formula	symmetry	functional	result
ScNiRuIn	F4̄3m	r2SCAN	single-crystal elastic constant C11 219 GPa; single-crystal elastic constant C12 118 GPa; single-crystal elastic constant C44 83.7 GPa
Y₃Si₆N₁₁	P4bm	r2SCAN	single-crystal elastic constant C11 273 GPa; single-crystal elastic constant C12 140 GPa; single-crystal elastic constant C13 55.8 GPa; single-crystal elastic constant C33 327 GPa; single-crystal elastic constant C44 91.4 GPa; single-crystal elastic constant C66 143 GPa
C₄H₃BF₂LiNO₄	Pnma	r2SCAN+rVV10	single-crystal elastic constant C11 29.5 GPa; single-crystal elastic constant C12 12.9 GPa; single-crystal elastic constant C13 11.1 GPa; single-crystal elastic constant C22 34.0 GPa; single-crystal elastic constant C23 10.1 GPa; single-crystal elastic constant C33 22.2 GPa
MoO₃	P1̄	r2SCAN	single-crystal elastic constant C45 0.9 GPa; single-crystal elastic constant C46 3.1 GPa; single-crystal elastic constant C56 -2.3 GPa
LaBiAl2O6	Imm2	r2SCAN	single-crystal elastic constant C11 353 GPa; single-crystal elastic constant C12 115 GPa; single-crystal elastic constant C13 44.3 GPa; single-crystal elastic constant C22 308 GPa; single-crystal elastic constant C23 116 GPa; single-crystal elastic constant C33 298 GPa
La₄PtPS₂	P2/m	r2SCAN+rVV10	single-crystal elastic constant C46 10.6 GPa
monoclinic Li2ZrO3	C2/c	r2SCAN	single-crystal elastic constant C11 149 GPa; single-crystal elastic constant C12 61.5 GPa; single-crystal elastic constant C13 51.1 GPa; single-crystal elastic constant C22 261 GPa; single-crystal elastic constant C23 87.5 GPa; single-crystal elastic constant C33 318 GPa
Y₂AuN	Cmcm	r2SCAN	single-crystal elastic constant C44 49.5 GPa; single-crystal elastic constant C55 64.0 GPa; single-crystal elastic constant C66 14.2 GPa
NbNi₅	F4̄3m	r2SCAN	single-crystal elastic constant C11 365 GPa; single-crystal elastic constant C12 161 GPa; single-crystal elastic constant C44 120 GPa
Co₃Ni	Pmm2	r2SCAN	single-crystal elastic constant C11 368 GPa; single-crystal elastic constant C12 128 GPa; single-crystal elastic constant C13 206 GPa; single-crystal elastic constant C22 426 GPa; single-crystal elastic constant C23 113 GPa; single-crystal elastic constant C33 353 GPa
La₃Ni₂Cu₄	C2/m	r2SCAN	single-crystal elastic constant C11 90.8 GPa; single-crystal elastic constant C12 74.4 GPa; single-crystal elastic constant C13 62.1 GPa; single-crystal elastic constant C22 108 GPa; single-crystal elastic constant C23 76.3 GPa; single-crystal elastic constant C33 94.2 GPa
Mg5Pt2	Ibam	r2SCAN	single-crystal elastic constant C11 128 GPa; single-crystal elastic constant C12 67.9 GPa; single-crystal elastic constant C13 62.1 GPa; single-crystal elastic constant C22 123 GPa; single-crystal elastic constant C23 47.3 GPa; single-crystal elastic constant C33 124 GPa